First-principles data

At the DFT-r2SCAN level, tetragonal ScCu2Zn2 (space group I4/mmm) shows a hull distance of 101 meV/atom, an E_coh per atom of 3.14 eV per atom, a DOS at EF of 0.47 per eV per atom, a band-structure Sommerfeld coefficient γ_band of 5.55 mJ/(mol K²) and a density ρ of 6.59 g/cc. At the DFT-r2SCAN level, orthorhombic La3Y2Au3 (space group Immm) shows a hull distance of 92 meV/atom, an E_coh per atom of 4.42 eV per atom, a DOS at EF of 0.85 per eV per atom, a band-structure Sommerfeld coefficient γ_band of 16.00 mJ/(mol K²), a density ρ of 8.69 g/cc and a SOC-corrected formation energy of -0.652 eV per atom. At the DFT-r2SCAN level, Tm2Pd2In (space group P4/mbm) shows a hull distance of 0.0 meV/atom, a DOS at EF of 0.46 per eV per atom, a band-structure Sommerfeld coefficient γ_band of 5.40 mJ/(mol K²) and a density ρ of 10.53 g/cc. According to DFT-r2SCAN, tetragonal NiCu2Zn (space group P4/mmm) has a hull distance of 6 meV/atom, an E_coh per atom of 3.60 eV per atom, a DOS at EF of 0.25 per eV per atom, a band-structure Sommerfeld coefficient γ_band of 2.32 mJ/(mol K²) and a density ρ of 9.06 g/cc. According to PBEsol+DMFT, tetragonal NiPtAl4 (space group P4/mmm) has an electronic specific heat coefficient of 6.384 mJ/(mol K²). At the DFT-r2SCAN level, cubic Sc6Al2O (space group Fm-3m) shows a 50 K vibrational entropy of 13.5 J/(mol K), a 100 K vibrational entropy of 65.7 J/(mol K), a 200 K vibrational entropy of 171.9 J/(mol K), a 298 K vibrational entropy of 250.2 J/(mol K), a 600 K vibrational entropy of 399.6 J/(mol K) and a 1000 K vibrational entropy of 512.1 J/(mol K). According to DFT-PBEsol, LiCu2Si (space group Fm-3m) (at 10 GPa) has a minimum optical phonon frequency ω_min at the Γ point (imaginary modes negative) of 170.3 1/cm, an average linear thermal expansion coefficient at 300 K of 11.84 ppm/K, a heat-capacity-weighted average of the mode Grüneisen parameters at 300 K of 1.768, an isobaric heat capacity Cp at T = 300 K of 86.20 J/(mol K) and an entropy at 298.15 K of 96.44 J/(mol K). According to DFT-r2SCAN, tetragonal Rh3PtGa4 (space group I4/mmm) has a hull distance of 75 meV/atom, an E_coh per atom of 4.82 eV per atom, a DOS at EF of 0.55 per eV per atom, a band-structure Sommerfeld coefficient γ_band of 10.40 mJ/(mol K²), a density ρ of 11.71 g/cc and a SOC-corrected formation energy of -0.637 eV per atom. According to DFT-r2SCAN, orthorhombic Ca3GaGe2 (space group Pnma) has a hull distance of 62 meV/atom, an E_coh per atom of 3.47 eV per atom, a DOS at EF of 0.51 per eV per atom, a band-structure Sommerfeld coefficient γ_band of 7.20 mJ/(mol K²) and a density ρ of 3.63 g/cc. At the r2SCAN+U level, CaInVF6 (space group P312) shows a 50 K vibrational entropy of 48.6 J/(mol K), a 100 K vibrational entropy of 107.1 J/(mol K), a 200 K vibrational entropy of 205.2 J/(mol K), a 298 K vibrational entropy of 279.0 J/(mol K), a 600 K vibrational entropy of 424.8 J/(mol K) and a 1000 K vibrational entropy of 536.4 J/(mol K). At the r2SCAN+rVV10 level, non-crystalline Hf0.57Al0.43O1.276N0.339 (remark: a learned potential made the glass) shows a vibrational entropy at 300 K of 2.12 k_B per atom and a zero-point energy of 76.9 meV/atom. At the PBEsol+DMFT level, orthorhombic Ti4Ru2Fe4Ir2Zn3Ga (space group Fmm2) (pressurized to 4 GPa) shows an electronic specific heat coefficient of 115.36 mJ/(mol K²). At the DFT-r2SCAN level, amorphous Fe49Co20Al16B15 (remark: a learned potential made the glass) shows a vibrational entropy at 300 K of 3.02 k_B per atom and a zero-point energy of 47.8 meV/atom. At the DFT-r2SCAN level, tetragonal Mg2TiAu3 (space group P4/mmm) shows a hull distance of 21 meV/atom, an E_coh per atom of 3.61 eV per atom, a DOS at EF of 0.45 per eV per atom, a band-structure Sommerfeld coefficient γ_band of 6.42 mJ/(mol K²), a density ρ of 10.98 g/cc and a SOC-corrected formation energy of -0.562 eV per atom. According to PBEsol+DMFT, rhombohedral Hf3V2C2N3 (space group R3m) has an electronic specific heat coefficient of 10.00 mJ/(mol K²). At the DFT-r2SCAN level, orthorhombic NbNi2B4 (space group Immm) shows a hull distance of 34 meV/atom, an E_coh per atom of 6.24 eV per atom, a DOS at EF of 0.39 per eV per atom, a band-structure Sommerfeld coefficient γ_band of 6.51 mJ/(mol K²) and a density ρ of 6.99 g/cc.